{"formula": "tetragonal La2Mo2O7", "sg": "I41/a", "xc": "r2SCAN+U", "shear modulus G [GPa]": 80, "modulus of elasticity [GPa]": 211}
{"formula": "monoclinic Na3BN2", "sg": "P21/c", "case": "for T = 300 K", "xc": "DFT-r2SCAN", "lattice thermal conductivity κ_L in the a direction [W/(m K)]": 2.7, "lattice thermal conductivity along [010] [W/(m K)]": 2.3, "lattice thermal conductivity along [001] [W/(m K)]": 2.7}
{"formula": "monoclinic ordered Cs0.5Rb0.5NaCdO2", "sg": "C2", "case": "(001) plane strained biaxially by -1.2%", "xc": "DFT-r2SCAN", "electron effective mass [m_0]": 0.34}
{"formula": "Lu1.8In0.2Si2O7", "sg": "C2/m", "case": "random-alloy phase", "xc": "DFT-HSE06", "theoretical VBM–CBM gap [eV]": 6.04}
{"formula": "Rb2CaNiCl6", "sg": "R-3m", "xc": "r2SCAN+U+rVV10", "average QTAIM atomic volume of Rb [Å³]": 29.0, "average QTAIM atomic volume of Ca [Å³]": 12.3, "average QTAIM atomic volume of Ni [Å³]": 10.1, "average QTAIM atomic volume of Cl [Å³]": 31.2}
{"formula": "orthorhombic Ta4GaC2", "sg": "Cmcm", "xc": "DFT-r2SCAN", "theoretical VBM–CBM gap [eV]": 0.00}
{"formula": "tetragonal Ba3Sc2O5Se", "sg": "P4/mmm", "case": "electrons in the conduction band", "xc": "r2SCAN+SOC", "Seebeck coefficient S at T = 900 K and doping concentration 1e+18 cm⁻³ [uV/K]": -610, "Seebeck coefficient S at T = 900 K and doping concentration 1e+19 cm⁻³ [uV/K]": -414, "Seebeck coefficient S at T = 900 K and doping concentration 1e+20 cm⁻³ [uV/K]": -227, "Seebeck coefficient S at T = 900 K and doping concentration 1e+21 cm⁻³ [uV/K]": -79}
{"formula": "monoclinic KSrBeCl5", "sg": "C2/c", "xc": "r2SCAN+rVV10", "electron density-of-states effective mass [m_0]": 0.47, "N_c at room temperature [per cm³]": 8.1e+18, "CB1–CB2 separation [eV]": 0.59, "hole mass [m_0]": 5.9, "hole density-of-states effective mass [m_0]": 5.8, "effective density of states in the valence band at room temperature [per cm³]": 3.5e+20}
{"formula": "hexagonal PuZrB4", "sg": "P6/mmm", "xc": "DFT-r2SCAN", "resistivity–mean free path product along the worst axis [×10⁻¹⁶ Ω m²]": 20.1}
{"formula": "scheelite-type samarium vanadate", "case": "electrons in the conduction band", "xc": "DFT-HSE06", "Seebeck coefficient S at T = 600 K and doping concentration 1e+18 cm⁻³ [uV/K]": -809, "Seebeck coefficient S at T = 600 K and doping concentration 1e+19 cm⁻³ [uV/K]": -611, "Seebeck coefficient S at T = 600 K and doping concentration 1e+20 cm⁻³ [uV/K]": -413, "Seebeck coefficient S at T = 600 K and doping concentration 1e+21 cm⁻³ [uV/K]": -222}
{"formula": "cubic K2LiGaF6", "sg": "Fm-3m", "case": "silicon atom occupying a gallium lattice site, growth conditions giving the lowest defect formation energy", "xc": "r2SCAN with HSE06 band edges", "remark": "further charges may be stable", "formation energy at the VBM for charge state +1 [eV]": -5.64, "formation energy at the VBM for charge state -1 [eV]": 11.27}
{"formula": "CrFeRh2", "sg": "Pmmm", "xc": "DFT-r2SCAN", "free-carrier plasma energy without interband screening [eV]": 3.94, "lowest plasmon energy [eV]": 10.40, "quasi-static Q_LSPR (−ε_1/ε_2) at 633 nm": 0.16, "solar absorptance at zero transmittance [%]": 33, "visible transmittance T_vis at a film thickness of 10 nm [%]": 11, "spectral width of the hyperbolic regime [eV]": 0.00}
{"formula": "tetragonal VNiRh2", "sg": "P4/mmm", "xc": "DFT-r2SCAN", "free-carrier plasma energy without interband screening [eV]": 4.37, "minimum principal-axis bare plasma energy ħω_p,min [eV]": 3.94, "lowest plasmon energy [eV]": 9.49, "quasi-static Q_LSPR (−ε_1/ε_2) at 633 nm": 0.24, "solar absorptance at zero transmittance [%]": 30, "visible transmittance T_vis at a film thickness of 10 nm [%]": 8}
{"formula": "MoS2(0001) [R3m]/GeO2(110) [P42/mnm]", "xc": "r2SCAN+rVV10", "work of separation [J/m^2]": 0.36, "minimum distance across the interface d_min [angstrom]": 3.03, "potential step due to the interface dipole [eV]": -0.12}
{"formula": "monoclinic ErCuW2O8", "sg": "P2/c", "xc": "DFT-r2SCAN", "heat of formation [eV/atom]": -2.48}
{"formula": "As2O5(110) [P212121]/BaAl2Te4(100) [P4/nbm] stack, lattice match 2", "xc": "r2SCAN+rVV10 with HSE06 band edges", "valence-band offset (As2O5 minus BaAl2Te4) [eV]": -2.24, "conduction-band offset (As2O5 minus BaAl2Te4) [eV]": -0.459}
{"formula": "monoclinic Ba2WF8", "sg": "C2/m", "xc": "r2SCAN+U", "convex hull distance ΔE_hull [meV/atom]": 28, "ρ [g cm⁻³]": 5.02}
{"formula": "MgZrF6", "sg": "Fm-3m", "xc": "HSE06+BSE", "binding energy of the lowest zero-momentum exciton [eV]": 3.670, "lowest dipole-allowed exciton energy [eV]": 6.616, "BSE refractive index at 589 nm": 1.464}
{"formula": "monoclinic NaCa2IO6", "sg": "P21/c", "case": "antisite sodium on the calcium sublattice", "xc": "DFT-HSE06", "remark": "further charges may be stable", "(-/0) defect level above the top of the valence band [eV]": 0.82, "(-/0) defect level below the bottom of the conduction band [eV]": 4.07}
{"formula": "AgBi6O4(AsO4)4", "sg": "P-1", "xc": "DFT-r2SCAN", "average Bader charge of Ag [e]": 1.07, "average Bader charge of Bi [e]": 2.03, "average Bader charge of As [e]": 2.80, "average Bader charge of O [e]": -1.22}
{"formula": "tetragonal Zr2TiNi", "sg": "P4mm", "xc": "DFT-r2SCAN", "mean atomic volume [Å^3/atom]": 18.1}
{"formula": "hexagonal BaCu2Al3", "sg": "P6/mmm", "xc": "DFT-r2SCAN", "N(E_F) [per eV per atom]": 0.33}
{"formula": "Li2NiO2", "sg": "Immm", "case": "electrons", "xc": "HSE06+SOC", "Seebeck coefficient S at T = 600 K and doping concentration 1e+18 cm⁻³ [uV/K]": -734, "Seebeck coefficient S at T = 600 K and doping concentration 1e+19 cm⁻³ [uV/K]": -536, "Seebeck coefficient S at T = 600 K and doping concentration 1e+20 cm⁻³ [uV/K]": -339, "Seebeck coefficient S at T = 600 K and doping concentration 1e+21 cm⁻³ [uV/K]": -160}
{"formula": "BiInSe3", "sg": "Cmc21", "case": "electrons", "xc": "HSE06+SOC", "peak thermoelectric power factor per relaxation time at room temperature [×10¹⁰ W/(m K² s)]": 5.0, "peak thermoelectric power factor per relaxation time at 600 K [×10¹⁰ W/(m K² s)]": 18, "peak thermoelectric power factor per relaxation time at 900 K [×10¹⁰ W/(m K² s)]": 35}
{"formula": "orthorhombic BaZnZr2N4", "sg": "Cmcm", "xc": "DFT-r2SCAN", "shear modulus G [GPa]": 83.1, "modulus of elasticity [GPa]": 213, "Poisson's ratio (μ)": 0.28, "ρ [g cm⁻³]": 6.59, "K [GPa]": 162, "universal elastic anisotropy index": 1.3}
{"formula": "triclinic Te2O3F2", "sg": "P-1", "case": "sulfur atom occupying a fluorine lattice site, 2i site at (0.18, 0.46, 0.71), under the growth conditions most favorable for the defect", "xc": "r2SCAN+rVV10 with HSE06 band edges", "remark": "further charges may be stable", "energy of defect formation with the Fermi level at the gap centre [eV]": 1.90}
{"formula": "Ca2Pd4GeSi", "sg": "P-3m1", "xc": "DFT-r2SCAN", "Pd–Si nearest-neighbor distance [angstrom]": 2.53, "Pd–Ge nearest-neighbor distance [angstrom]": 2.54, "Ca–Pd nearest-neighbor distance [angstrom]": 2.98}
{"formula": "monoclinic Sc2Pd4Au3", "sg": "C2/m", "xc": "DFT-r2SCAN", "Re(ε) at 633 nm": 6.5, "absorptive part ε_2 of the complex permittivity for 633 nm light": 19}
{"formula": "wolframite-type ScNbO4", "sg": "P2/c", "case": "at 300 K", "xc": "DFT-r2SCAN", "lattice thermal conductivity κ_L in the a direction [W/(m K)]": 8.8, "lattice thermal conductivity along [010] [W/(m K)]": 5.7, "lattice thermal conductivity along [001] [W/(m K)]": 10}
{"formula": "triclinic ordered AlTe0.75Se0.25At", "sg": "P1", "case": "2 GPa", "xc": "rVV10", "remark": "without LO-TO splitting", "ω_max(Γ) [cm-1]": 370}
{"formula": "AuAlSe2", "sg": "P2/c", "xc": "SevenNet-0 (machine-learned potential)", "Hill shear modulus [GPa]": 17.20, "Young's modulus (Voigt–Reuss–Hill average) [GPa]": 46.30, "maximum zone-centre phonon frequency ω_max of the modelled cell [cm-1]": 318.0, "Poisson's ratio from the Hill-averaged bulk and shear moduli": 0.346, "longitudinal wave speed c_L in a polycrystal [km/s]": 3.247, "S-wave velocity of the polycrystalline material [km/s]": 1.576}
{"formula": "tetragonal ordered Cs0.5Rb0.5Po2", "sg": "P4/mmm", "xc": "r2SCAN+rVV10", "spectral width of the hyperbolic regime [eV]": 3.61, "interband ε_2 averaged over 800–2500 nm": 0.39}